Simulation summary

With PBEsol+DMFT, we obtain for the (101) ErV₂Ga₄ surface [No. 139] (4.0 Å thin film) a largest lasting magnetic moment of any d shell in the paramagnetic regime of 0.356 Bohr magnetons, a largest instantaneous d-shell moment m_inst of 1.851 Bohr magnetons and a m*/m_band of 1.186.